- RhSbTe (space group P213): r2SCAN meta-GGA cell volume 268.2 Å³, number of formula units Z 4
- iron monosilicide (space group Pm-3m): TM cell volume 20.37 Å³, number of formula units Z 1
- ZnInSbSe (space group R3m): rMS-RPBEl cell volume (hexagonal axes, Z = 3) 359.6 Å³
- Sr3ZrTi2O9 (space group P-3m1): MACE-MPA-0+D3(BJ) (machine-learned potential) cell volume (15 atoms) 192.3 Å³
- Ti2Rh3Au (space group P2/m): PET-OMat-S (machine-learned potential) cell volume 90.44 Å³, number of formula units Z 1, volume per atom 15.07 Å³
- RhCu7 (space group Fm-3m): r2SCAN meta-GGA cell volume 378.3 Å³, number of formula units Z 4
- hexafluoroethane (space group R-3): r2SCAN+rVV10 cell volume (hexagonal axes) 276.2 Å³, number of atoms in the cell 24, volume per atom 11.51 Å³
- Tb2Rh3Ga5 (space group Ibam): r2SCAN meta-GGA cell volume 706.0 Å³, number of formula units Z 4, volume per atom 17.65 Å³
- Hg2ZnS3 (space group Cmc21): GGA-PBEsol cell volume (Z = 4) 556.5 Å³, volume per atom 23.19 Å³
- cubic niobium carbide: MACE-MPA-0 (machine-learned potential) cell volume (8 atoms) 91.27 Å³, volume per atom 11.41 Å³
- Pd5Pt3Si (space group Imm2): SOGGA cell volume (Z = 2) 255.8 Å³
- Nb2CI2 (space group P-3m1): r2SCAN+rVV10 cell volume (Z = 1) 106.7 Å³, volume per atom 21.34 Å³
- ScPtCuAl (space group F-43m): r2SCAN+D3(BJ)-ATM cell volume (Z = 4) 243.4 Å³, volume per atom 15.22 Å³
- ordered NaTa0.5Nb0.5O3 (space group R3): GGA-PBE cell volume (hexagonal axes, 30 atoms) 368.0 Å³
- silver niobate (space group Pmc21): r2SCAN meta-GGA cell volume (20 atoms) 245.8 Å³
- CaAs2 (space group P21/m): GGA-PBEsol cell volume (6 atoms) 132.5 Å³
- MgZnGeSe4 (space group I-4): GGA-PBEsol cell volume 340.4 Å³, number of atoms in the cell 14
- dibarium silicide (space group P63/mmc): GGA-PBE cell volume 220.1 Å³, number of atoms in the cell 6
- LaPdTe (space group P-6m2): r2SCAN meta-GGA cell volume (3 atoms) 76.72 Å³
- Mg2Cd4SeTe5 (space group P3m1): GAM cell volume 435.3 Å³, number of formula units Z 1, volume per atom 36.28 Å³
- CdBe3SeTe3 (space group Amm2): r2SCAN meta-GGA cell volume 386.4 Å³, number of formula units Z 2
- CoVSi2 (space group Pmmm): optB88-vdW cell volume 48.33 Å³, number of formula units Z 1, volume per atom 12.08 Å³
- Fe5Ni (space group Cmmm): GGA-PBE cell volume 140.2 Å³, number of formula units Z 2
- Mg2IrH4 (space group Imm2): r2SCAN meta-GGA cell volume (14 atoms) 142.1 Å³
- RbNa2Ba2H4Br2F (space group I4/mmm): r2SCAN meta-GGA cell volume 521.3 Å³, number of formula units Z 2
- KZrTe2 (space group R3m): GGA-PBEsol cell volume (hexagonal axes) 361.8 Å³, number of formula units Z 3
- Bi4Sb2Te9 (space group C2/m): PBE+D3(BJ) cell volume (Z = 2) 988.3 Å³
- CdIn2GeN4 (space group Pmn21): HSE06 hybrid DFT cell volume (Z = 2) 227.8 Å³
- CaPd2Ga3 (space group P6/mmm): r2SCAN meta-GGA cell volume 106.1 Å³, number of atoms in the cell 6, volume per atom 17.69 Å³
- copper manganese tin sulfide (space group Aem2): GGA-PBEsol cell volume 631.2 Å³, number of formula units Z 4
- Ba3VO5 (space group I4/mcm): HSE06 hybrid DFT cell volume (Z = 4) 627.5 Å³
- Sb4S2SeTe3 (space group Cm): PET-OMAD-S+D3(BJ) (machine-learned potential) cell volume 524.4 Å³, number of atoms in the cell 20